Simulation summary

Task: estimate the r2SCAN + spin-orbit coupling result for electrons in SrHI [P4/nmm].
Answer: Seebeck coefficient at 300 K (doping 1e+18 per cm³) -485 μV/K, Seebeck coefficient at 300 K (doping 1e+19 per cm³) -292 μV/K, Seebeck coefficient at 300 K (doping 1e+20 per cm³) -125 μV/K and Seebeck coefficient at 300 K (doping 1e+21 per cm³) -40 μV/K

Q: What does DFT-LDA give for a neutral Mo-on-Te antisite defect (MoTe) (site 1 of 3) in MoSTe [P3m1, no. 156] (36-atom supercell) (remark: doubtful: the moment doesn't fit the electron count, so bands are partly filled on this k-mesh)?
A: The net spin moment of the cell is 0.922 μB and the largest spin moment on one atom is 0.582 μB.

Q: What does r2SCAN meta-GGA give for a (1 0 1) slab of Ti2V2GeSi [P4mm, no. 99] (outermost layer half a layer of Ti, subsurface V)?
A: The work function is 3.44 eV.

Task: estimate the r2SCAN meta-GGA result for TaRu2Al3 [P4mm, no. 99].
Answer: resistivity times mean free path, ρλ (along c) 46.16 10⁻¹⁶ Ω m²

Q: What does r2SCAN meta-GGA give for a (2 0 1) slab of tetragonal Mg2CoH5 (outermost layer 2 H (out of CoH4), subsurface half a layer of Mg2H2, CoH2 (out of CoH4) and 2 Mg)?
A: The surface energy is 0.79 J/m².

Q: What does HSE06 hybrid DFT give for a N interstitial defect (N_i) in amorphous aluminum-silicon-oxygen (25 at.% Al, 12.5 at.% Si and 62.5 at.% O) (remark: this method missed its lab check; a learned potential made the glass; HSE06 spreads holes too much in silica; often inside a band)?
A: The standard deviation over sites of the vertical level above valence band (charge 0 to +1) is 0.19 eV.

Task: estimate the MACE-MPA-0+D3(BJ) (machine-learned potential) result for InAlPAs [Pmm2, no. 25] ((010) in-plane biaxial strain of -1.2%).
Answer: energy relative to the unstrained cell 3.197 meV/atom and mean in-plane stress, positive in tension -1.791 GPa

Task: estimate the r2SCAN+rVV10 result for C8H8Cl3N3O4S2 [P-1].
Answer: electrons per atom (filled shells, N 2p) 4.0, band centre from the valence band top (filled shells, N 2p) -5.36 eV, electrons per atom (filled shells, S 3p) 1.5, band centre from the valence band top (filled shells, S 3p) -7.73 eV, electrons per atom (filled shells, Cl 3p) 5.0 and band centre from the valence band top (filled shells, Cl 3p) -3.05 eV

Q: What does HSE06 hybrid DFT give for Ca on Y's site in cubic Y2O3 [Ia-3] (site 8a at 0 0 0) (remark: further charges may be stable)?
A: The emission width at 300 K (electron capture at charge 0) is 0.67 eV.

Q: What does r2SCAN+U give for BaMnAsO6 [P312] (at 600 K)?
A: The frequency below which heat is carried (50%) is 61 cm-1 and the frequency below which heat is carried (90%) is 168 cm-1.

Task: estimate the r2SCAN+U+rVV10 shifted to the HSE06 gap result for Cr3TeI7 [P3m1, no. 156].
Answer: calculated onset above band gap 0.42 eV, onset of direct absorption at 10 per μm 1.84 eV, direct absorption at 589 nm 16 per μm and efficiency of an ideal solar cell 0.5 μm thick by direct absorption 20.9 %

Task: estimate the r2SCAN meta-GGA result for a (1 0 1) slab of DyCu2Ge2 [I4/mmm, no. 139] (outermost layer Dy, subsurface Cu).
Answer: work function 2.57 eV

Task: estimate the r2SCAN meta-GGA result for Cu4Au3Zn4 [Immm, no. 71].
Answer: shear modulus 30.6 GPa, Young's modulus 85.6 GPa, Poisson ratio 0.40, density 12 g/cm³, hydrostatic bulk modulus 140 GPa and universal anisotropy index 13

Q: What does r2SCAN + spin-orbit coupling give for electrons in palmierite-type Ba3Nb2O8 [R-3m]?
A: The highest power factor over relaxation time (300 K) is 23 ×10¹⁰ W/(m K² s), the highest power factor over relaxation time (600 K) is 42 ×10¹⁰ W/(m K² s) and the highest power factor over relaxation time (900 K) is 49 ×10¹⁰ W/(m K² s).

Task: estimate the HSE06 hybrid DFT result for CsRb3Ni2O4 [Amm2, no. 38].
Answer: formation energy -1.27 eV per atom

Task: estimate the r2SCAN meta-GGA result for Pd4CuHg3 [P4/mmm, no. 123] (remark: not an altermagnet).
Answer: spin polarisation of a current along its best direction 0.00 %, largest altermagnetic splitting 0.00 eV and mean altermagnetic splitting 0.000 eV

Task: estimate the r2SCAN meta-GGA result for CsAgAlF6 [Pnma, no. 62].
Answer: field gradient Vzz (Cs) -4.06 ×10²¹ V/m², field gradient's asymmetry (Cs) 0.03, quadrupole coupling size (Cs) 0.337 MHz, highest NQR line (Cs) 0.072 MHz, field gradient Vzz (Ag) 24.8 ×10²¹ V/m² and field gradient's asymmetry (Ag) 0.07

Task: estimate the r2SCAN+rVV10 result for Zr(HPO3)2 [P-3, no. 147].
Answer: vibrational free energy (50 K) 122 meV/atom, vibrational free energy (100 K) 120 meV/atom, vibrational free energy (200 K) 112 meV/atom, vibrational free energy (298 K) 98 meV/atom, vibrational free energy (600 K) 28 meV/atom and vibrational free energy (1000 K) -111 meV/atom

Task: estimate the r2SCAN meta-GGA result for Zr2AlSn [P2_1/m, no. 11].
Answer: absorption of a small sphere in water (400 to 700 nm) 15 μm²/μm³ and absorption of a small sphere in water (700 to 1350 nm) 5.8 μm²/μm³

Task: estimate the GGA-PBEsol result for TiOsCoGa [F-43m].
Answer: formation energy -0.48 eV per atom

Task: estimate the r2SCAN+U+rVV10 result for Bi2NiF8 [C2/m, no. 12].
Answer: shear modulus 23.8 GPa, Young's modulus 63.2 GPa, Poisson ratio 0.33, density 7.54 g/cm³, hydrostatic bulk modulus 37.2 GPa and universal anisotropy index 9.3

Task: estimate the r2SCAN meta-GGA result for Mn at the Fe position (MnFe) in FePtPdNi5 [P4/mmm, no. 123] (1 in every 4 substituted).
Answer: density of states within about 0.4 eV of the Fermi level 0.900 states/eV per atom, spin polarisation near the Fermi level -58.73 %, net spin moment of the cell 29.87 μB and largest spin moment on one atom 3.696 μB

Task: estimate the r2SCAN with HSE06 band edges result for S at the F position (SF) in tetragonal LaOF [P4/nmm, no. 129].
Answer: transition level below conduction band (+3/+2) 6.30 eV, transition level above valence band (+2/+1) 1.08 eV, transition level below conduction band (+2/+1) 5.29 eV, transition level above valence band (+1/-1) 1.96 eV and transition level below conduction band (+1/-1) 4.41 eV

Q: What does r2SCAN meta-GGA give for CaAu6Ge2 [P4/mmm, no. 123]?
A: The states at the Fermi level is 0.29 per eV per atom.

Task: estimate the r2SCAN meta-GGA result for Cr2MnPt9 [P4/mmm, no. 123].
Answer: nearest neighbours (Cr–Pt) 2.75 Å, nearest neighbours (Pt–Pt) 2.75 Å and nearest neighbours (Mn–Pt) 2.76 Å

Task: estimate the r2SCAN meta-GGA result for La2YInC [P4/mmm, no. 123].
Answer: states at the Fermi level 0.35 per eV per atom

Task: estimate the r2SCAN+rVV10 and HSE06 result for MnSiS4 [C2/m, no. 12].
Answer: highest polar longitudinal frequency 491 cm-1

Task: estimate the r2SCANh result for Zn2SnGeP4 [I-4, no. 82].
Answer: volume 21.2 Å³ per atom

Q: What does HSE06 hybrid DFT give for a (11-20) slab of TlBr [P6_3/mmc, no. 194] (d_slab = 11.2 Å)?
A: The mean distance to the nearest neighbour is 3.251 Å, the distance between the film's outermost nuclei is 9.151 Å and the shortest distance between two atoms is 3.131 Å.

Task: estimate the r2SCAN+U shifted to the HSE06 gap result for Sr3CoScO6 [R-3c, no. 167].
Answer: onset of direct absorption at 1 per μm 4.77 eV, calculated onset above band gap 0.18 eV, onset of direct absorption at 10 per μm 4.96 eV, direct absorption at 589 nm 0.00 per μm and efficiency of an ideal solar cell 0.5 μm thick by direct absorption 0.0 %

Q: What does GGA-PBEsol give for MgLa2SnO6 [R-3, no. 148] (+2.4% uniaxial deformation along [0001])?
A: The lowest optical phonon at the zone centre (negative if imaginary) is -66.93 cm⁻¹, the mean electronic relative permittivity is 4.665, the long-wavelength refractive index (mean over directions) is 2.160 and the birefringence (extraordinary less ordinary index) is -0.074.

Task: estimate the r2SCAN meta-GGA result for CaY3Se4 [Cmmm].
Answer: daylight through a 10 nm film 84 %, width of hyperbolic range 0.00 eV and mean interband ε2 from 800 to 2500 nm 9.5